First-principles data

r²SCAN gives UCuP2 (I4/mmm) (remark: the crystal is unstable) a negative of the reaction energy with ice of 1.33 eV per molecule. r²SCAN+rVV10 predicts that U2AsP (R-3m) has a negative of the reaction energy with ice of 2.30 eV per molecule. r²SCAN predicts that UPSe (P4/nmm) has a negative of the reaction energy with ice of 1.08 eV per molecule. r²SCAN gives UB2C (R-3m) a negative of the reaction energy with ice of 2.45 eV per molecule.